Crystal  Space group  Case  Functional  Result
CuGeAsTe  R3m  -  DFT (r2SCAN)  resistivity rise at 300 K 0.36 % per K; resistivity at 77 K 9.0 μΩ cm; resistivity of 8nm wire along best of three axes at 300 K 85 μΩ cm; current weighted mean free path at 300 K 8.4 nm; Drude lifetime at 300 K 15 fs; electronic thermal conductivity by Wiedemann Franz at 300 K 15 W/(m K)
C28H46Ni  P-1  -  r2SCAN+rVV10  field gradient Vzz (Ni) 11.1 ×10²¹ V/m²; field gradient's asymmetry (Ni) 0.09; quadrupole coupling size (Ni) 43.5 MHz; highest NQR line (Ni) 21.8 MHz
As3 Cs2 P4 Tl1  Cmc2_1  -  r2SCAN+rVV10  volume 31.2 Å³ per atom
Co1 Ni3 Si7 V1  Amm2  Ga_{Si} defect (site 3 of 5), substitution level 1/14  PBEsol+DMFT  largest lasting moment of a d shell in the paramagnet 0.396 μB; largest instantaneous moment of a d shell 1.982 μB
As2 P3 Te1 Y6  C2/m  -  DFT (r2SCAN)  resistivity times mean free path along worst axis 50.0 ×10⁻¹⁶ Ω m²
Ir2 La4 Ru1  C2/m  -  DFT (r2SCAN)  absorption of a small sphere in water (400 to 700 nm) 11 μm²/μm³; absorption of a small sphere in water (700 to 1350 nm) 4.3 μm²/μm³
Co1 Ga1 Se3  P-3m1  -  r2SCAN+rVV10  density 5.94 g/cm³; cohesive energy 3.69 eV/atom; states at Fermi level 0.226 per eV per atom
La2RhIr3As4  P-4m2  -  DFT (r2SCAN)  density 11.1 g/cm³